First-principles data

## L12 Ni3Pd (space group Pm-3m), (110) surface, ending in half a plane of Ni over NiPd
r²SCAN results
direction-averaged surface stress (tensile positive): 2.0 N/m

## Ba5Cr5O14 (barium chromium oxide) (space group P-3m1), (10-10) surface plane, O (out of Ba2CrO2) termination above Ba2CrO (out of Ba2CrO2) and O
r²SCAN results
direction-averaged surface stress (tensile positive): 0.6 N/m

## CaNiGe2 (space group Cmcm), (110) surface, ending in Ca over Ge
r²SCAN results
direction-averaged surface stress (tensile positive): 1.2 N/m

## NiMn2O6 (nickel manganese oxide) (space group P-31m), (10-10) surface plane, MnO2 termination above NiO2
r²SCAN results
direction-averaged surface stress (tensile positive): -1.7 N/m

## La10S19 (space group P42/n), (100) surface, ending in S over La2S2
r²SCAN results
direction-averaged surface stress (tensile positive): 0.4 N/m